Calculated properties

[DFT (r2SCAN)] Os3AlSi2 (P4/mmm, no. 123): Os 5d projected DOS at the Fermi level (states/eV per Os atom) = 0.54, Al 3p projected DOS at the Fermi level (states/eV per Al atom) = 0.094, Si 3p projected DOS at the Fermi level (states/eV per Si atom) = 0.082
[DFT (r2SCAN)] NdNiGe2 (Cmcm, no. 63): Nd 5d projected DOS at the Fermi level (states/eV per Nd atom) = 0.50, Ni 3d projected DOS at the Fermi level (states/eV per Ni atom) = 0.51, Ge 4s projected DOS at the Fermi level (states/eV per Ge atom) = 0.050, Ge 4p projected DOS at the Fermi level (states/eV per Ge atom) = 0.23
[DFT (r2SCAN)] La3Ni2Cu9 (Immm, no. 71): La 5d projected DOS at the Fermi level (states/eV per La atom) = 0.64, La 4f projected DOS at the Fermi level (states/eV per La atom) = 0.075, Ni 3d projected DOS at the Fermi level (states/eV per Ni atom) = 0.43, Cu 3d projected DOS at the Fermi level (states/eV per Cu atom) = 0.077
[r2SCAN+rVV10] BaLa5S6 (C2/m): Ba 5d projected DOS at the Fermi level (states/eV per Ba atom) = 0.44, La 5d projected DOS at the Fermi level (states/eV per La atom) = 0.76, La 4f projected DOS at the Fermi level (states/eV per La atom) = 0.17, S 3p projected DOS at the Fermi level (states/eV per S atom) = 0.055
[r2SCAN+rVV10] RbEuHgSe3 (Cmcm): Eu 5d projected DOS at the Fermi level (states/eV per Eu atom) = 0.039, Eu 4f projected DOS at the Fermi level (states/eV per Eu atom) = 1.77, Hg 5d projected DOS at the Fermi level (states/eV per Hg atom) = 0.031, Se 4p projected DOS at the Fermi level (states/eV per Se atom) = 0.35
[r2SCAN+rVV10] CsTi5Te8 (C2/m, no. 12): Ti 3d projected DOS at the Fermi level (states/eV per Ti atom) = 0.85, Te 5s projected DOS at the Fermi level (states/eV per Te atom) = 0.005, Te 5p projected DOS at the Fermi level (states/eV per Te atom) = 0.10
[DFT (r2SCAN)] ScRuZn2 (I4/mmm, no. 139): Sc 3d projected DOS at the Fermi level (states/eV per Sc atom) = 0.25, Ru 4d projected DOS at the Fermi level (states/eV per Ru atom) = 0.57, Zn 3d projected DOS at the Fermi level (states/eV per Zn atom) = 0.006
[DFT (r2SCAN)] Ag2In5 (I4/mmm, no. 139): Ag 4d projected DOS at the Fermi level (states/eV per Ag atom) = 0.041, In 5s projected DOS at the Fermi level (states/eV per In atom) = 0.14, In 5p projected DOS at the Fermi level (states/eV per In atom) = 0.30